DFT results

r²SCAN+U run on Ni2V2O7 (space group C2/m) finished: n-type DOS effective mass = 5.5 mₑ, 300 K effective density of conduction-band states NC = 3.3e+20 cm^-3, energy separation to the next conduction band of the same spin = 0.02 eV, valence-band hole effective mass = 7.9 mₑ, DOS effective mass m*_DOS (holes) = 10 mₑ, effective DOS Nv (T = 300 K) = 8e+20 cm^-3